First-principles data

hexagonal Pt2BaNaP2 [P-6m2]
functional: PBEsol
total magnetic moment per formula unit: 0.00 μB

rhombohedral CuRh3Ba2 [R-3m]
functional: r2SCAN
remark: the magnetic order is undecided
magnetic moment: 0.00 μB/formula unit

tetragonal scandium niobate [I41/amd]
functional: r2SCAN
total spin moment: 0.00 μB per formula unit

rhombohedral PtFeF6 [R-3]
functional: PBEsol
net magnetic moment: 4.0 μB/formula unit

rhombohedral lithium hexafluoroaurate [R-3c]
functional: r2SCAN
total spin moment: 0.00 μB/formula unit

Fe2PO5 [Imma]
functional: PBEsol
total magnetic moment: 0.00 μB per formula unit

trigonal TaGaPtTe5 [P-3m1]
functional: r2SCAN+rVV10
remark: the magnetic order is undecided
magnetic moment per formula unit: 0.62 μB

tetragonal ZnCuPtPd [P4/mmm]
functional: r2SCAN
magnetic moment: 0.00 μB per formula unit

Ru3Co3Ni [I4mm]
functional: PBEsol
remark: another spin order may be lower
net moment: 3.67 μB/formula unit

NaCaPt2P2 [Imm2]
functional: PBE
magnetic moment per formula unit: 0.00 μB

tetragonal GaFe2Mn [P4/mmm]
functional: HSE06
net magnetic moment: 9.47 μB/formula unit

FeAl [Pm-3m]
functional: PBE
remark: other calculations of this phase find no net moment
magnetic moment: 0.71 μB per formula unit

rhombohedral YSbSe3 [R3m]
functional: r2SCAN+D4
magnetic moment: 0.00 μB/formula unit

orthorhombic BiSnCs2As [Ima2]
functional: r2SCAN
net magnetic moment: 0.00 μB/formula unit

orthorhombic MnCaCsF6 [Imma]
functional: r2SCAN
total spin moment: 0.00 μB/formula unit

trigonal ZrTl2F6 [P-3m1]
functional: r2SCAN+rVV10
net moment per formula unit: 0.00 μB

trigonal CsGeBrCl2 [P31]
functional: r2SCAN+rVV10
magnetic moment: 0.00 μB per formula unit

tetragonal MgAg2SiS4 [I-42m]
functional: r2SCAN
total spin moment per formula unit: 0.00 μB

K24Ag7InF48 [P-1]
functional: r2SCAN
remark: the magnetic order is undecided
total spin moment: 6.00 μB per formula unit

Mn2CoCuSb2 [P-4m2]
functional: PBE
net magnetic moment: 8.00 μB/formula unit

FeCoNi3 [Cm]
functional: r2SCAN
net magnetic moment: 6.72 μB per formula unit

rhombohedral BeCo6Re6 [R-3m]
functional: r2SCAN
magnetic moment: 10.82 μB/formula unit

orthorhombic Si5H4 [Imma]
functional: r2SCAN+rVV10
total magnetic moment: 0.00 μB/formula unit

Pd2NiGa [P4/mmm]
functional: WC
total magnetic moment: 0.34 μB/formula unit